Calculated properties

[r²SCAN] Zn3BeO4 (Pmn21, no. 31): stiffness coefficient c11 = 243 GPa, stiffness coefficient c12 = 129 GPa, stiffness coefficient c13 = 114 GPa, stiffness coefficient c22 = 249 GPa, stiffness coefficient c23 = 115 GPa, stiffness coefficient c33 = 283 GPa
[r²SCAN] crystalline Pt3Al/a-Al2O3 stack (remark: a learned potential made the glass): vacuum work function of the separated metal slab = 5.057 eV, unrelaxed work of separation = 1.764 J/m²
[r²SCAN] Sc2MgAu (P4/mmm, no. 123): shear elastic modulus = 52.7 GPa, Young's modulus E = 130 GPa, Poisson's ratio σ = 0.23, ρ = 6.35 g cm⁻³, bulk modulus (K) = 81.6 GPa, A^U = 0.74
[r²SCAN] amorphous Co74Zr19Mo7 (remark: a learned potential made the glass): phonon heat capacity C_v(500 K) in the harmonic approximation = 0.360 J/(g K), phonon heat capacity C_v(600 K) in the harmonic approximation = 0.362 J/(g K)
[WC] SiCO4 (P1, no. 1) (remark: doubtful: it includes the strain energy of another functional's geometry): formation energy from the elements = -1.81 eV per atom
[r2SCAN + spin-orbit coupling] SrZrV2O8 (C2/m, no. 12), hole transport: S (300 K, doping 1e+18 cm⁻³) = 633 μV/K, S (300 K, doping 1e+19 cm⁻³) = 435 μV/K, S (300 K, doping 1e+20 cm⁻³) = 242 μV/K, S (300 K, doping 1e+21 cm⁻³) = 92 μV/K
[HSE06] rocksalt barium monoselenide (Fm-3m, no. 225): calculated E_g^dir = 3.04 eV; vs experimental value: smallest direct gap 3.66 eV (NaCl type, single crystal, 2 K, direct gap at X point)
[r²SCAN] Sr2Ni4Sb3As (P-4m2): spectral extent of optical hyperbolicity = 0.00 eV, average interband dielectric loss factor ε″ over the 800–2500 nm band = 29